Calculated properties

crystal	space group	functional	result
La3Pd2Sn4	C2/m	DFT-r2SCAN	volume of the conventional unit cell (Z = 2) 479.9 Å³
intermetallic Sr<sub>2</sub>Mg<sub>12</sub>Ag<sub>7</sub>	P-6, #174	r²SCAN+rVV10	volume of the conventional unit cell (Z = 1) 467.9 Å³
strontium copper phosphide (SrCuP)	P6<sub>3</sub>/mmc, #194	DFT-PBEsol	volume of the conventional unit cell 120.4 Å³; number of atoms in the cell 6
InAl<sub>3</sub>P<sub>3</sub>Sb	R3m, #160	PET-OMAD-S (machine-learned potential)	volume of the conventional unit cell (hexagonal axes) 566.7 Å³; number of formula units Z 3
yttrium scandium indium nitride (Y<sub>2</sub>ScInN<sub>4</sub>)	C2, #5	DFT-PBEsol	volume of the conventional unit cell 420.2 Å³; number of atoms in the cell 32
intermetallic Zr<sub>2</sub>AuZn	Cmmm, #65	DFT-r2SCAN	volume of the conventional unit cell (Z = 2) 152.1 Å³
niobium molybdenum nitride (NbMoN<sub>2</sub>)	P-3m1, #164	DFT-PBEsol	volume of the conventional unit cell 40.73 Å³; number of formula units Z 1
Sb<sub>2</sub>Se<sub>2</sub>Te	R3m, #160	PBE+D3(BJ)	volume of the conventional unit cell (hexagonal axes, Z = 3) 418.3 Å³; volume per atom 27.89 Å³
intermetallic Ir<sub>2</sub>RhAg	Pmm2, #25	DFT-PBEsol	volume of the conventional unit cell (Z = 1) 57.92 Å³
intermetallic Ir<sub>3</sub>Fe<sub>3</sub>Pt	Cmcm, #63	MACE-MPA-0 (machine-learned potential)	volume of the conventional unit cell (Z = 4) 387.0 Å³
Ca<sub>2</sub>MgSbAs	Cmc2<sub>1</sub>, #36	PET-OMat-S (machine-learned potential)	volume of the conventional unit cell 550.6 Å³; number of atoms in the cell 20
CdZr3	Fmmm	DFT-PBEsol	volume of the conventional unit cell (16 atoms) 338.5 Å³
cobalt silver germanide (CoAgGe<sub>2</sub>)	Pmc2<sub>1</sub>, #26	PET-OMat-S (machine-learned potential)	volume of the conventional unit cell 128.0 Å³; number of formula units Z 2
strontium ruthenium antimonide (Sr<sub>3</sub>RuSb<sub>3</sub>)	Cmce, #64	DFT-r2SCAN	volume of the conventional unit cell 1853 Å³; number of atoms in the cell 56; volume per atom 33.09 Å³
gold gallium hafnium oxide (AuGaHfO<sub>3</sub>)	R-3m, #166	DFT-r2SCAN	volume of the conventional unit cell (hexagonal axes) 505.8 Å³; number of atoms in the cell 36
hexagonal-diamond Ge	P63/mmc	DFT-PBEsol	volume of the conventional unit cell 91.77 Å³; number of atoms in the cell 4
intermetallic MgTa<sub>5</sub>Ir<sub>6</sub>	Immm, #71	DFT-r2SCAN	volume of the conventional unit cell 376.3 Å³; number of atoms in the cell 24
Sb<sub>4</sub>Te<sub>3</sub>S<sub>3</sub>	R3m, #160	r²SCAN+D4	volume of the conventional unit cell (hexagonal axes, 30 atoms) 859.2 Å³
Ca2Mg2Cu6Zn9	R-3m	DFT-r2SCAN	volume of the conventional unit cell (hexagonal axes, Z = 3) 876.1 Å³
intermetallic WPtCu	P-6m2, #187	DFT-PBEsol	volume of the conventional unit cell 41.75 Å³; number of formula units Z 1
Nb<sub>4</sub>CN<sub>3</sub>	Pm-3m, #221	DFT-PBE	volume of the conventional unit cell 87.22 Å³; number of atoms in the cell 8
intermetallic Ca<sub>8</sub>Au<sub>2</sub>Bi	C2/m, #12	DFT-r2SCAN	volume of the conventional unit cell (Z = 2) 718.3 Å³
copper magnesium chloride (Cu<sub>2</sub>MgCl<sub>4</sub>)	C2, #5	DFT-PBEsol	volume of the conventional unit cell 300.8 Å³; number of atoms in the cell 14
Ti3GeO8	Cm	rigid-ion Morse (force field)	volume of the conventional unit cell (24 atoms) 266.4 Å³; volume per atom 11.10 Å³
intermetallic MgYSn<sub>2</sub>	P4/mmm, #123	DFT-r2SCAN	volume of the conventional unit cell (Z = 1) 98.62 Å³
CdMg4STe4	Imm2	MACE-MPA-0+D3(BJ) (machine-learned potential)	volume of the conventional unit cell (20 atoms) 623.9 Å³; volume per atom 31.20 Å³
Sc4GaAlN6	Amm2	TM	volume of the conventional unit cell (24 atoms) 257.9 Å³
lutetium hafnium niobium oxide (Lu<sub>3</sub>Hf<sub>4</sub>Nb<sub>3</sub>O<sub>20</sub>)	P-1, #2	r²SCANh	volume of the conventional unit cell (Z = 2) 700.8 Å³
Ta<sub>2</sub>SiTe<sub>4</sub>	P2<sub>1</sub>/c, #14	r²SCAN+rVV10	volume of the conventional unit cell 363.6 Å³; number of atoms in the cell 14
Ca<sub>2</sub>CdTeO<sub>6</sub>	P2<sub>1</sub>/c, #14	r²SCANh	volume of the conventional unit cell (Z = 2) 253.6 Å³
orthorhombic FeB<sub>4</sub>	-	DFT-PBEsol	volume of the conventional unit cell 70.68 Å³; number of atoms in the cell 10; volume per atom 7.068 Å³
Li<sub>3</sub>TaNb<sub>2</sub>Co<sub>3</sub>Al<sub>3</sub>	P1, #1	DFT-r2SCAN	volume of the conventional unit cell (24 atoms) 322.8 Å³